- rhombohedral Nb2Mn3Be (#166): anisotropic Eliashberg theory in PBEsol anisotropic Eliashberg Tc 4.1 K